## PdCs2Te2 (space group C2/m)
r2SCAN+rVV10 results
unit-cell volume (10 atoms): 373.4 Å³
volume per atom: 37.34 Å³

## HfGe2O6 (space group P-31m)
r2SCAN+rVV10 results
unit cell volume (9 atoms): 92.34 Å³

## ZnHgMg2S4 (space group I-42m)
PBEsol+U results
conventional cell volume: 354.0 Å³
number of formula units Z: 2

## InYK2O4 (space group P2/m)
PBEsol results
cell volume: 120.5 Å³
number of atoms in the cell: 8

## TeBr3 (space group Cm)
rVV10 results
volume of the conventional unit cell (Z = 4): 542.4 Å³

## Gd4SiS3 (space group I4/mmm)
r2SCAN results
unit cell volume (16 atoms): 366.6 Å³

## BaZrF6 (space group Fm-3m)
PBE results
conventional cell volume: 799.4 Å³
number of formula units Z: 4

## zinc blende cadmium sulfide (space group F-43m)
revPBE+D3(BJ) results
cell volume: 199.8 Å³
number of atoms in the cell: 8